Sc3NiIr (space group Pmmn) by r2SCAN meta-GGA → reflection dip wavelength λ$_{dip}$ 420 nm, reflectivity at the dip 44 %
monoclinic Ca$_{2}$AgAu (space group P2$_{1}$/m, monoclinic) by r2SCAN meta-GGA → reflection dip wavelength λ$_{dip}$ 490 nm, reflectivity at the dip 55 %
orthorhombic La$_{2}$AgSn$_{3}$ (space group Fmmm, orthorhombic) by r2SCAN meta-GGA → reflection dip wavelength λ$_{dip}$ 500 nm, reflectivity at the dip 46 %
Mg4Ni2GaAl (space group P-6m2) by r2SCAN meta-GGA → reflection dip wavelength λ$_{dip}$ 480 nm, reflectivity at the dip 47 %
monoclinic NbO$_{2}$ (space group C2/m, monoclinic) by r2SCAN meta-GGA → reflection dip wavelength λ$_{dip}$ 690 nm, reflectivity at the dip 26 %
cubic YNi$_{4}$Au$_{3}$O$_{12}$ (space group Im$\bar{3}$, cubic) by r2SCAN+U → reflection dip wavelength λ$_{dip}$ 660 nm, reflectivity at the dip 14 %
tetragonal Ca$_{2}$MgAu$_{4}$Si$_{3}$ (space group P$\bar{4}$m2, tetragonal) by r2SCAN meta-GGA → reflection dip wavelength λ$_{dip}$ 470 nm, reflectivity at the dip 43 %
tetragonal Ba$_{2}$AgAu$_{3}$Zn$_{4}$ (space group P$\bar{4}$m2, tetragonal) by r2SCAN meta-GGA → reflection dip wavelength λ$_{dip}$ 530 nm, reflectivity at the dip 60 %
orthorhombic HfGaGe (space group Cmcm, orthorhombic) by r2SCAN meta-GGA → reflection dip wavelength λ$_{dip}$ 680 nm, reflectivity at the dip 48 %
YPdAgIn (space group F-43m) by r2SCAN meta-GGA → reflection dip wavelength λ$_{dip}$ 470 nm, reflectivity at the dip 26 %
antiperovskite Er$_{3}$InN by r2SCAN meta-GGA → reflection dip wavelength λ$_{dip}$ 450 nm, reflectivity at the dip 47 %
orthorhombic Sr$_{2}$AuZn$_{2}$ (space group Amm2, orthorhombic) by r2SCAN meta-GGA → reflection dip wavelength λ$_{dip}$ 470 nm, reflectivity at the dip 45 %
hexagonal Sc$_{6}$MnSb$_{2}$ (space group P$\bar{6}$2m, hexagonal) by r2SCAN meta-GGA → reflection dip wavelength λ$_{dip}$ 480 nm, reflectivity at the dip 34 %
orthorhombic Ir$_{2}$In$_{3}$ (space group Immm, orthorhombic) by r2SCAN meta-GGA → reflection dip wavelength λ$_{dip}$ 450 nm, reflectivity at the dip 34 %
rhombohedral YPdAuZn (space group R3m, rhombohedral) by r2SCAN meta-GGA → reflection dip wavelength λ$_{dip}$ 400 nm, reflectivity at the dip 40 %
tetragonal Zn$_{8}$In (space group I4/mmm, tetragonal) by r2SCAN meta-GGA → reflection dip wavelength λ$_{dip}$ 490 nm, reflectivity at the dip 76 %
orthorhombic Ba$_{3}$Pd$_{2}$Sn$_{7}$ (space group Cmmm, orthorhombic) by r2SCAN meta-GGA → reflection dip wavelength λ$_{dip}$ 440 nm, reflectivity at the dip 49 %
orthorhombic RhIrO$_{4}$ (space group Cmmm, orthorhombic) by r2SCAN meta-GGA → reflection dip wavelength λ$_{dip}$ 540 nm, reflectivity at the dip 21 %
La2Cu5Zn12 (space group R-3m) by r2SCAN meta-GGA → reflection dip wavelength λ$_{dip}$ 610 nm, reflectivity at the dip 60 %
cubic RhGaSn (space group F$\bar{4}$3m, cubic) by r2SCAN meta-GGA → reflection dip wavelength λ$_{dip}$ 600 nm, reflectivity at the dip 39 %
La2AgAu3Si4 (space group P-4m2) by r2SCAN meta-GGA → reflection dip wavelength λ$_{dip}$ 690 nm, reflectivity at the dip 48 %
tetragonal Ba$_{2}$RuIrSi$_{2}$ (space group P$\bar{4}$m2, tetragonal) by r2SCAN+rVV10 → reflection dip wavelength λ$_{dip}$ 560 nm, reflectivity at the dip 28 %
tetragonal Sr$_{4}$Ag$_{2}$N (space group I4/mmm, tetragonal) by r2SCAN meta-GGA → reflection dip wavelength λ$_{dip}$ 510 nm, reflectivity at the dip 26 %
tetragonal HfPd$_{6}$Bi (space group P4/mmm, tetragonal) by r2SCAN meta-GGA → reflection dip wavelength λ$_{dip}$ 630 nm, reflectivity at the dip 53 %